Compound & Space group & Method & Remark & Result \\
\hline
V2MoO8 & C2/m & LDA & - & volume of the unit cell (Z = 2) 268.2 Å³ \\
PbSiP2 & I-42d & LDA & - & volume of the unit cell 344.1 Å³; number of atoms in the cell 16 \\
Ba$_{4}$Sb$_{3}$ & I$\bar{4}$3d, #220 & r²SCAN+rVV10 & - & cell volume 1139 Å³; number of atoms in the cell 28 \\
3R-MoSSe & - & GFN1-xTB (tight binding) & doubtful: it relaxed to a cell whose proportions differ from the given one's by over 8% & unit cell volume (hexagonal axes) 167.7 Å³; number of formula units Z 3 \\